When Ag on Zn's site in AgZnInSe3 (Cm) (in the growth that favours it most) is calculated with r²SCAN+rVV10 with HSE06 band edges, the formation energy E_f of the defect with charge +1 for a Fermi level at the top of the valence band is 1.28 eV, the formation energy E_f of the defect with charge 0 for a Fermi level at the top of the valence band is 0.47 eV and the formation energy E_f of the defect with charge -1 for a Fermi level at the top of the valence band is 0.73 eV.

When O vacancy in LaBiO4 (C2/c) (site 8f at 0.16 0.29 0.66, in equilibrium with the phases into which the crystal would decompose) is calculated with r²SCAN with HSE06 band edges (remark: further charges may be stable), the formation energy E_f of the defect with charge +2 for a Fermi level at the top of the valence band is -1.75 eV, the formation energy E_f of the defect with charge +1 for a Fermi level at the top of the valence band is -0.47 eV and the formation energy E_f of the defect with charge 0 for a Fermi level at the top of the valence band is 0.92 eV.

When S(N) in wurtzite BN (in the growth regime where the defect forms most readily) is calculated with r²SCAN with HSE06 band edges, the formation energy E_f of the defect with charge +1 for a Fermi level at the top of the valence band is 1.72 eV and the formation energy E_f of the defect with charge -1 for a Fermi level at the top of the valence band is 13.33 eV.

We ran r²SCAN+rVV10 with HSE06 band edges on Al on Zn's site in CdZnSe2 (P-4m2) (in the growth that favours it most) and found that its formation energy E_f of the defect with charge +1 for a Fermi level at the top of the valence band is -1.35 eV and its formation energy E_f of the defect with charge 0 for a Fermi level at the top of the valence band is 0.47 eV.

We ran r²SCAN with HSE06 band edges on Dy(Sr) in orthorhombic Ba2SrO3 (Immm, No. 71) (in the growth regime where the defect forms most readily) (remark: further charges may be stable) and found that its formation energy E_f of the defect with charge +1 for a Fermi level at the top of the valence band is -3.10 eV and its formation energy E_f of the defect with charge 0 for a Fermi level at the top of the valence band is 0.43 eV.

We ran r²SCAN with HSE06 band edges on a vanadium self-interstitial in ilmenite-type CuVO3 (R-3, No. 148) (in the growth regime where the defect forms most readily) (remark: further charges may be stable) and found that its formation energy E_f of the defect with charge +1 for a Fermi level at the top of the valence band is 2.26 eV and its formation energy E_f of the defect with charge 0 for a Fermi level at the top of the valence band is 3.46 eV.

We ran r²SCAN with HSE06 band edges on Zr(Lu) in trigonal Fr3Lu(PO4)2 (P-3m1, No. 164) (in the growth regime where the defect forms most readily) and found that its formation energy E_f of the defect with charge +1 for a Fermi level at the top of the valence band is -3.21 eV, its formation energy E_f of the defect with charge 0 for a Fermi level at the top of the valence band is 1.67 eV and its formation energy E_f of the defect with charge -1 for a Fermi level at the top of the valence band is 7.79 eV.

When Sn(Si) in tetragonal Cd2SnSiP4 (I-4, No. 82) (in the growth regime where the defect forms most readily) is calculated with r²SCAN with HSE06 band edges, the formation energy E_f of the defect with charge +2 for a Fermi level at the top of the valence band is 0.70 eV, the formation energy E_f of the defect with charge +1 for a Fermi level at the top of the valence band is 0.41 eV and the formation energy E_f of the defect with charge 0 for a Fermi level at the top of the valence band is 0.19 eV.

We ran r²SCAN+rVV10 with HSE06 band edges on N(Se) in monoclinic BaSb2Se4 (P2_1/c, No. 14) (4e site at (0.4, 0.08, 0.4), most favorable growth conditions for the defect) (remark: further charges may be stable) and found that its formation energy E_f of the defect with charge +1 for a Fermi level at the top of the valence band is 2.92 eV and its formation energy E_f of the defect with charge -1 for a Fermi level at the top of the valence band is 3.14 eV.

We ran r²SCAN+rVV10 with HSE06 band edges on Cl on O's site in Bi3O2S3 (I4/mmm) (in the growth that favours it most) (remark: further charges may be stable) and found that its formation energy E_f of the defect with charge 0 for a Fermi level at the top of the valence band is 2.25 eV.

When Cl on O's site in Ba2Hf3O8 (C2/m) (site 4i at 0.4 0 0.53, in the growth that favours it most) is calculated with r²SCAN with HSE06 band edges (remark: further charges may be stable), the formation energy E_f of the defect with charge +1 for a Fermi level at the top of the valence band is -3.25 eV, the formation energy E_f of the defect with charge 0 for a Fermi level at the top of the valence band is 1.65 eV and the formation energy E_f of the defect with charge -1 for a Fermi level at the top of the valence band is 7.91 eV.

We ran r²SCAN+rVV10 with HSE06 band edges on Y(Ba) in orthorhombic BaPdS2 (Cmcm, No. 63) (in the growth regime where the defect forms most readily) (remark: further charges may be stable) and found that its formation energy E_f of the defect with charge +1 for a Fermi level at the top of the valence band is 0.31 eV.